Within r²SCAN+rVV10 with HSE06 band edges, the Ca₂SnO₄(010) (Pbam)/K₂HgO₂(001) (I4/mmm) interface is found to have a valence offset (film less substrate) of -0.991 eV and a conduction offset (film less substrate) of 0.197 eV.

the Cu₂O(110) (Pn3̄m)/ZnS(110) (F4̄3m) interface was studied in r²SCAN+rVV10 with HSE06 band edges, where its valence offset (film less substrate) equals 1.50 eV and its conduction offset (film less substrate) equals 0.05 eV.

Within r²SCAN+rVV10 with HSE06 band edges, P42/nmc ZrO2(001) on I4/mmm Na4OI2(001) is found to have a valence offset (film less substrate) of -3.05 eV and a conduction offset (film less substrate) of -1.08 eV.

Within r²SCAN+rVV10 with dielectric-dependent hybrid r²SCAN band edges, the ZnSnAs₂(110) (I4̄2d)/AlInAs₂(112) (P4̄m2) [zincblende (110)] interface, coincidence cell 2 (remark: not checked against measurements) is found to have a valence offset (film less substrate) of 0.35 eV and a conduction offset (film less substrate) of -0.62 eV.

Within r²SCAN+rVV10 with HSE06 band edges, the Cu₃TaS₄(110) (P4̄3m)/MgAl₂O₄(110) (Fd3̄m) interface is found to have a valence offset (film less substrate) of 3.49 eV and a conduction offset (film less substrate) of -0.928 eV.

Within r²SCAN+rVV10 with HSE06 band edges, the SrCaSi(001) (Pnma)/FeP₂(010) (Pnnm) interface is found to have a valence offset (film less substrate) of 0.68 eV and a conduction offset (film less substrate) of -0.09 eV.

Within HSE, the CdSiAs₂(110) (I4̄2d)/AgGaSe₂(110) (I4̄2d) interface, coincidence cell 3 (remark: this method missed its lab check) is found to have a valence offset (film less substrate) of 0.48 eV and a conduction offset (film less substrate) of 0.54 eV.

the GeSe(001) (Pnma)/SiC₂N₄(110) (Pn3̄m) interface was studied in r²SCAN+rVV10 with HSE06 band edges, where its valence offset (film less substrate) equals 2.37 eV and its conduction offset (film less substrate) equals -1.86 eV.

the ZnS(110) (F4̄3m)/Na₂O(110) (Fm3̄m) interface was studied in r²SCAN+rVV10 with HSE06 band edges, where its valence offset (film less substrate) equals 1.37 eV and its conduction offset (film less substrate) equals 1.18 eV.

the SiGe(110) (F4̄3m)/BAs(110) (F4̄3m) interface was studied in r²SCAN+rVV10 with HSE06 band edges, where its valence offset (film less substrate) equals -0.253 eV and its conduction offset (film less substrate) equals -0.999 eV.

Within r²SCAN+rVV10 with HSE06 band edges, Pnma BaCO3(100) on P3121 BeF2(10-10) is found to have a valence offset (film less substrate) of 4.26 eV and a conduction offset (film less substrate) of -0.54 eV.

Within r²SCAN+rVV10 with HSE06 band edges, the Ga₂AsP(112) (P4̄m2) [zincblende (110)]/BiGaO₃(001) (Pcca) interface is found to have a valence offset (film less substrate) of 2.10 eV and a conduction offset (film less substrate) of 0.916 eV.